{"formula": "PdPtZnAl", "sg": "F-43m", "xc": "r2SCAN", "imaginary part of the interband dielectric function at 3 eV": 5.2, "imaginary part of the interband dielectric function at 5 eV": 5.5}
{"formula": "TaMoSe4 (tantalum molybdenum selenide)", "sg": "No. 187", "xc": "r2SCAN+rVV10", "imaginary part of the interband dielectric function at 0.5 eV": 2.7, "imaginary part of the interband dielectric function at 0.75 eV": 0.73, "imaginary part of the interband dielectric function at 1 eV": 0.65, "imaginary part of the interband dielectric function at 1.25 eV": 3.4, "imaginary part of the interband dielectric function at 1.5 eV": 5.1, "imaginary part of the interband dielectric function at 2 eV": 5.5}
{"formula": "intermetallic FeAgZn2", "sg": "No. 123", "xc": "r2SCAN", "imaginary part of the interband dielectric function at 3 eV": 9.6, "imaginary part of the interband dielectric function at 5 eV": 6.3}
{"formula": "Zr3S", "sg": "I-4", "xc": "r2SCAN", "imaginary part of the interband dielectric function at 0.5 eV": 76, "imaginary part of the interband dielectric function at 0.75 eV": 54, "imaginary part of the interband dielectric function at 1 eV": 40, "imaginary part of the interband dielectric function at 1.25 eV": 36, "imaginary part of the interband dielectric function at 1.5 eV": 32, "imaginary part of the interband dielectric function at 2 eV": 25}
{"formula": "intermetallic Ba2Mg7", "sg": "No. 166", "xc": "r2SCAN", "imaginary part of the interband dielectric function at 3 eV": 6.4, "imaginary part of the interband dielectric function at 5 eV": 1.7}
{"formula": "intermetallic SrRhAl9", "sg": "No. 194", "xc": "r2SCAN", "imaginary part of the interband dielectric function at 3 eV": 18, "imaginary part of the interband dielectric function at 5 eV": 5.0}
{"formula": "intermetallic Zr3Ti4", "sg": "No. 176", "xc": "r2SCAN", "imaginary part of the interband dielectric function at 3 eV": 16, "imaginary part of the interband dielectric function at 5 eV": 7.1}
{"formula": "intermetallic La2IrSn8", "sg": "No. 123", "xc": "r2SCAN", "imaginary part of the interband dielectric function at 0.5 eV": 94, "imaginary part of the interband dielectric function at 0.75 eV": 61, "imaginary part of the interband dielectric function at 1 eV": 75, "imaginary part of the interband dielectric function at 1.25 eV": 56, "imaginary part of the interband dielectric function at 1.5 eV": 41, "imaginary part of the interband dielectric function at 2 eV": 25}
{"formula": "CaAc2InN (calcium actinium indium nitride)", "sg": "No. 123", "xc": "r2SCAN+rVV10", "imaginary part of the interband dielectric function at 3 eV": 9.8, "imaginary part of the interband dielectric function at 5 eV": 4.8}
{"formula": "intermetallic PtAu", "sg": "No. 65", "xc": "r2SCAN", "imaginary part of the interband dielectric function at 0.5 eV": 55, "imaginary part of the interband dielectric function at 0.75 eV": 40, "imaginary part of the interband dielectric function at 1 eV": 26, "imaginary part of the interband dielectric function at 1.25 eV": 24, "imaginary part of the interband dielectric function at 1.5 eV": 21, "imaginary part of the interband dielectric function at 2 eV": 16}
{"formula": "LaPdAg4", "sg": "F-43m", "xc": "r2SCAN", "imaginary part of the interband dielectric function at 0.5 eV": 79, "imaginary part of the interband dielectric function at 0.75 eV": 47, "imaginary part of the interband dielectric function at 1 eV": 38, "imaginary part of the interband dielectric function at 1.25 eV": 20, "imaginary part of the interband dielectric function at 1.5 eV": 17, "imaginary part of the interband dielectric function at 2 eV": 11}
{"formula": "intermetallic Fe2NiPt3", "sg": "No. 123", "xc": "r2SCAN", "imaginary part of the interband dielectric function at 3 eV": 14, "imaginary part of the interband dielectric function at 5 eV": 6.2}
{"formula": "HfTiBiP", "sg": "P-3m1", "xc": "r2SCAN", "imaginary part of the interband dielectric function at 0.5 eV": 60, "imaginary part of the interband dielectric function at 0.75 eV": 47, "imaginary part of the interband dielectric function at 1 eV": 34, "imaginary part of the interband dielectric function at 1.25 eV": 27, "imaginary part of the interband dielectric function at 1.5 eV": 22, "imaginary part of the interband dielectric function at 2 eV": 17}
{"formula": "Nb5Si3 (niobium silicide)", "sg": "No. 140", "xc": "r2SCAN", "imaginary part of the interband dielectric function at 3 eV": 18, "imaginary part of the interband dielectric function at 5 eV": 11}
{"formula": "intermetallic YRuGa2", "sg": "No. 11", "xc": "r2SCAN", "imaginary part of the interband dielectric function at 3 eV": 12, "imaginary part of the interband dielectric function at 5 eV": 8.9}
{"formula": "Ca2Cu2Si3 (calcium copper silicide)", "sg": "No. 63", "xc": "r2SCAN", "imaginary part of the interband dielectric function at 3 eV": 14, "imaginary part of the interband dielectric function at 5 eV": 7.8}
{"formula": "CaMgIn", "sg": "P63/mmc", "xc": "r2SCAN", "imaginary part of the interband dielectric function at 3 eV": 13, "imaginary part of the interband dielectric function at 5 eV": 3.8}
{"formula": "Pt8SiB2", "sg": "No. 12", "xc": "r2SCAN", "imaginary part of the interband dielectric function at 0.5 eV": 107, "imaginary part of the interband dielectric function at 0.75 eV": 58, "imaginary part of the interband dielectric function at 1 eV": 37, "imaginary part of the interband dielectric function at 1.25 eV": 29, "imaginary part of the interband dielectric function at 1.5 eV": 22, "imaginary part of the interband dielectric function at 2 eV": 21}
{"formula": "intermetallic Rh3Ir", "sg": "No. 123", "xc": "r2SCAN", "imaginary part of the interband dielectric function at 3 eV": 16, "imaginary part of the interband dielectric function at 5 eV": 3.8}
{"formula": "MgZn7Ga12", "sg": "R-3", "xc": "r2SCAN", "imaginary part of the interband dielectric function at 0.5 eV": 233, "imaginary part of the interband dielectric function at 0.75 eV": 146, "imaginary part of the interband dielectric function at 1 eV": 100, "imaginary part of the interband dielectric function at 1.25 eV": 71, "imaginary part of the interband dielectric function at 1.5 eV": 53, "imaginary part of the interband dielectric function at 2 eV": 27}
{"formula": "intermetallic HfCu2Ga2", "sg": "No. 139", "xc": "r2SCAN", "imaginary part of the interband dielectric function at 0.5 eV": 53, "imaginary part of the interband dielectric function at 0.75 eV": 34, "imaginary part of the interband dielectric function at 1 eV": 25, "imaginary part of the interband dielectric function at 1.25 eV": 17, "imaginary part of the interband dielectric function at 1.5 eV": 13, "imaginary part of the interband dielectric function at 2 eV": 14}
{"formula": "intermetallic Ni4PdAl5", "sg": "No. 123", "xc": "r2SCAN", "imaginary part of the interband dielectric function at 3 eV": 12, "imaginary part of the interband dielectric function at 5 eV": 8.8}
{"formula": "Co2PdPtSi2 (cobalt palladium platinum silicide)", "sg": "No. 99", "xc": "r2SCAN", "imaginary part of the interband dielectric function at 3 eV": 15, "imaginary part of the interband dielectric function at 5 eV": 11}
{"formula": "intermetallic RhAu3Zn7", "sg": "No. 63", "xc": "r2SCAN", "imaginary part of the interband dielectric function at 3 eV": 9.8, "imaginary part of the interband dielectric function at 5 eV": 5.3}
{"formula": "intermetallic AgAuZn5", "sg": "No. 74", "xc": "r2SCAN", "imaginary part of the interband dielectric function at 3 eV": 13, "imaginary part of the interband dielectric function at 5 eV": 3.6}
{"formula": "Y2PCl2", "sg": "P-3m1", "xc": "r2SCAN+rVV10", "imaginary part of the interband dielectric function at 0.5 eV": 0.00, "imaginary part of the interband dielectric function at 0.75 eV": 0.00, "imaginary part of the interband dielectric function at 1 eV": 0.06, "imaginary part of the interband dielectric function at 1.25 eV": 0.08, "imaginary part of the interband dielectric function at 1.5 eV": 0.07, "imaginary part of the interband dielectric function at 2 eV": 0.18}
{"formula": "intermetallic Mg8PdPt2", "sg": "No. 71", "xc": "r2SCAN", "imaginary part of the interband dielectric function at 3 eV": 8.2, "imaginary part of the interband dielectric function at 5 eV": 3.0}
{"formula": "NaAg3Cl6", "sg": "Cmmm", "xc": "r2SCAN+rVV10", "imaginary part of the interband dielectric function at 0.5 eV": 35, "imaginary part of the interband dielectric function at 0.75 eV": 7.6, "imaginary part of the interband dielectric function at 1 eV": 7.8, "imaginary part of the interband dielectric function at 1.25 eV": 3.3, "imaginary part of the interband dielectric function at 1.5 eV": 0.94, "imaginary part of the interband dielectric function at 2 eV": 2.0}
{"formula": "ScAsS", "sg": "No. 129", "xc": "r2SCAN", "imaginary part of the interband dielectric function at 0.5 eV": 1.9, "imaginary part of the interband dielectric function at 0.75 eV": 1.2, "imaginary part of the interband dielectric function at 1 eV": 3.8, "imaginary part of the interband dielectric function at 1.25 eV": 3.6, "imaginary part of the interband dielectric function at 1.5 eV": 13, "imaginary part of the interband dielectric function at 2 eV": 12}
{"formula": "Ta2VC2 (tantalum vanadium carbide)", "sg": "No. 166", "xc": "r2SCAN", "imaginary part of the interband dielectric function at 3 eV": 20, "imaginary part of the interband dielectric function at 5 eV": 11}
{"formula": "BaIrInGe (barium iridium indium germanide)", "sg": "No. 129", "xc": "r2SCAN", "imaginary part of the interband dielectric function at 0.5 eV": 26, "imaginary part of the interband dielectric function at 0.75 eV": 29, "imaginary part of the interband dielectric function at 1 eV": 23, "imaginary part of the interband dielectric function at 1.25 eV": 18, "imaginary part of the interband dielectric function at 1.5 eV": 17, "imaginary part of the interband dielectric function at 2 eV": 11}
{"formula": "intermetallic Sr3Au2Sn7", "sg": "No. 10", "xc": "r2SCAN", "imaginary part of the interband dielectric function at 3 eV": 13, "imaginary part of the interband dielectric function at 5 eV": 4.6}